[r2SCAN] Y3Ru2Zn9 (Immm, orthorhombic): plasma energy ħω_p = 3.45 eV, r.m.s. Fermi speed = 3.63 ×10⁵ m/s, product of resistivity and mean free path = 16.3 ×10⁻¹⁶ Ω m², smallest intraband plasma frequency = 2.44 eV, ħω_p (max) = 4.27 eV, ρ_0λ along the best axis = 10.9 ×10⁻¹⁶ Ω m²
[r2SCAN+U] TiTa2O6 (C2/m, monoclinic): ΔH_f = -3.12 eV per atom
[r2SCAN] Ca5LaIn4 (P4/mmm, tetragonal): average partial charge on calcium by Bader partitioning = 1.26 e, average partial charge on lanthanum by Bader partitioning = -0.63 e, average partial charge on indium by Bader partitioning = -1.42 e
[LDA] Sb2O3 (P21/c), -3.6% biaxial strain in the (010) plane: total energy per atom referenced to zero strain = 15.21 meV per atom, mean in-plane normal stress in the tension-positive convention = -4.240 GPa
[r2SCAN] La3FeGaS7 (P63, hexagonal), at 300 K: lattice thermal conductivity κ_L in the a direction = 0.70 W/mK, lattice thermal conductivity along the b axis = 0.70 W/mK, lattice thermal conductivity κ_l in the c direction = 1.3 W/mK
[EAM (force field)] MgPd5Al2 (I4/mmm) (remark: doubtful: it relaxed to a cell whose proportions differ from the given one's by over 8%): lowest ω_opt(Γ) (< 0 if imaginary) = 79.62 cm-1
[r2SCAN+U] Na2SrVO(PO4)2 (Pnma, orthorhombic): band-gap shift per unit pressure = 2.9 meV/GPa, theoretical V(dE_g/dV) = -0.26 eV, theoretical logarithmic volume derivative of the minimum direct bandgap = -0.41 eV, volume dependence of the magnetic moment, ∂ln m/∂ln V = 0.22, K = 87.9 GPa
[r2SCAN+rVV10] Ba4TiP4 (P42/nmc, tetragonal): minimum titanium–phosphorus bond distance d_min = 2.40 Å, minimum barium–phosphorus bond distance d_min = 3.28 Å
[HSE06 + spin-orbit coupling] lithium pyroarsenate (P-1, triclinic), conduction electrons: S (300 K, doping 1e+18 cm⁻³) = -427 μV/K, S (300 K, doping 1e+19 cm⁻³) = -235 μV/K, S (300 K, doping 1e+20 cm⁻³) = -81 μV/K
[r2SCAN] Ca6GaSn2 (P-62m): avg. Bader vol. (Ca) = 17.4 Å³, avg. Bader vol. (Ga) = 57.2 Å³, avg. Bader vol. (Sn) = 60.2 Å³
[r2SCAN+U] vanadium oxydifluoride (P1, triclinic): hole effective mass along [1−10] = 3.6 m0
[r2SCAN+rVV10] C15H12Cl2N2 (P-1, triclinic): number of 3p electrons per chlorine atom in filled states = 5.1, occupied Cl 3p band center relative to the valence band maximum = -3.71 eV
[r2SCAN+rVV10] ThZrBi (I4/mmm, tetragonal): ΔH_f = -0.53 eV per atom
[r2SCAN] AlTi4N3 (P63/mmc, hexagonal), (10-10) surface plane, terminated by half a layer of Ti4N2, with AlTi2N2 beneath: mean in-plane tensile surface stress = 1.1 N/m
[r2SCAN] BaSrAuGa (Amm2, orthorhombic): ε″ (interband, 3 eV) = 5.6, ε″ (interband, 5 eV) = 5.4
[r2SCAN+rVV10] MoTeSe (R3m, rhombohedral): m_e* in the ab plane = 0.69 m0, c-axis electron effective mass = 0.61 m0